Computed values

AuAgLi2 [Fm-3m] was studied in GGA-PBEsol, where its cell volume equals 232.8 Å³ and its number of atoms in the cell equals 16. RhTeCl [R3m] was studied in r²SCAN+rVV10, where its cell volume (hexagonal axes) equals 211.4 Å³ and its number of atoms in the cell equals 9. GeSc2Se2Te2 [P1] was studied in GGA-PBEsol, where its cell volume equals 354.7 Å³ and its number of atoms in the cell equals 14. Within r2SCAN meta-GGA, NbTcBe4 [P6_3mc] is found to have a cell volume of 126.4 Å³, a number of atoms in the cell of 12 and a volume per atom of 10.53 Å³. Within r²SCAN+U, Ba2AlCr2F11 [P3_2] is found to have a cell volume (Z = 3) of 673.4 Å³. Within BLYP, AlAsO4 [F-43m] is found to have a cell volume (24 atoms) of 501.3 Å³. Bi13O20 [R3] was studied in r²SCAN+rVV10, where its cell volume (hexagonal axes, 198 atoms) equals 3208 Å³. RhCu2 [I4/mmm] was studied in HSEsol, where its cell volume (6 atoms) equals 72.74 Å³. Gd10Os3Ru3Zn4 [R3] was studied in PBE+U, where its cell volume (hexagonal axes, 60 atoms) equals 1369 Å³. SrFeO2 [P4/mmm] was studied in GGA-PBEsol, where its cell volume (4 atoms) equals 51.17 Å³. Within PET-MAD-S 1.6 (machine-learned potential), SrSn5 [Immm] is found to have a cell volume of 353.9 Å³, a number of formula units Z of 2 and a volume per atom of 29.49 Å³. CsCuCl2 [Cmcm] was studied in PET-OMat-S (machine-learned potential), where its cell volume (Z = 4) equals 449.1 Å³ and its volume per atom equals 28.07 Å³. SbBN2 [P-3m1] was studied in DFT-LDA, where its cell volume equals 109.6 Å³, its number of atoms in the cell equals 8 and its volume per atom equals 13.71 Å³. Within rev-vdW-DF2, WMoTe2Se2 [P-6m2] is found to have a cell volume (6 atoms) of 137.3 Å³ and a volume per atom of 22.88 Å³. Within GGA-PBEsol, TiAgCoAl [Pmmm] is found to have a cell volume of 56.54 Å³, a number of formula units Z of 1 and a volume per atom of 14.14 Å³. Within GGA-PBEsol, HfZrPt16 [C2/m] is found to have a cell volume of 555.0 Å³ and a number of atoms in the cell of 36. TiNb2TaC4 [P2/m] was studied in GGA-PBEsol, where its cell volume (Z = 1) equals 85.80 Å³. Within r2SCAN meta-GGA, ZnAl2GeN4 [I-42m] is found to have a cell volume of 173.6 Å³, a number of atoms in the cell of 16 and a volume per atom of 10.85 Å³. Within r2SCAN meta-GGA, CeMnIrSi2 [I-4m2] is found to have a cell volume of 170.5 Å³ and a number of formula units Z of 2. Within r²SCAN+U, KU2O6 [P212121] is found to have a cell volume of 609.8 Å³, a number of formula units Z of 4 and a volume per atom of 16.94 Å³. Within GGA-PBE, O3-LiCoO2 is found to have a cell volume (hexagonal axes, Z = 3) of 98.39 Å³. WRh2 [Cmcm] was studied in r2SCAN meta-GGA, where its cell volume (Z = 4) equals 171.2 Å³ and its volume per atom equals 14.27 Å³. Within HSE06+D3, Cd4TeSe3 [P-43m] is found to have a cell volume of 232.6 Å³ and a number of atoms in the cell of 8. Ba2SrHf3O9 [P4/mmm] was studied in r2SCAN meta-GGA, where its cell volume (15 atoms) equals 213.5 Å³. Within HISS, Ti2VAg [P4_2/mmc] is found to have a cell volume of 125.8 Å³ and a number of formula units Z of 2. HfZr2TiO8 [P-1] was studied in AM05, where its cell volume (12 atoms) equals 144.6 Å³. Heusler Rh2MnSn was studied in r²SCAN+rVV10, where its cell volume (Z = 4) equals 241.9 Å³ and its volume per atom equals 15.12 Å³. Within MACE-MPA-0 (machine-learned potential), Ti3VC2P2 [P-3m1] is found to have a cell volume (Z = 2) of 193.5 Å³. ordered NaBr0.5I0.5 [Imma] was studied in MS0, where its cell volume (32 atoms) equals 950.0 Å³. TlAgMnSnI6 [R3] was studied in MACE-MPA-0 (machine-learned potential), where its cell volume (hexagonal axes, Z = 3) equals 1176 Å³. Y3Sc3CoPd2 [P-62m] was studied in GGA-PBE, where its cell volume equals 201.2 Å³ and its number of formula units Z equals 1. Pd4Au4Bi [C2/m] was studied in GGA-PBEsol, where its cell volume (Z = 2) equals 300.3 Å³.